{"compound": "Sr3WO5Cl2", "space_group": "Cmcm, orthorhombic", "method": "r²SCAN", "average volume per atom [Å³ per atom]": 18.5}
{"compound": "orthorhombic ZrPtGe(100) grown on monoclinic ScTaO4(11-1)", "method": "r²SCAN+rVV10", "minimum interfacial distance [angstrom]": 2.07, "interface dipole Δ [eV]": -0.70}